Computed values

With PBEsol, we obtain for Ti2Ru3AgAl2 [P4/mmm] a formation enthalpy of -0.62 eV/atom.

With r²SCAN, we obtain for CaLaPd5Ga2 [P4/mmm] a formation enthalpy of -0.80 eV/atom.